{"formula": "Re2Al", "sg": "I4/mmm", "xc": "optB86b-vdW", "formation energy [eV per atom]": -0.24}
{"formula": "(010)-oriented InMg2PN4 surface", "sg": "Pmn21, orthorhombic", "case": "terminated by Mg2N2 over PN, from the bulk band edges", "xc": "HSE06", "surface ionization energy [eV]": 5.19}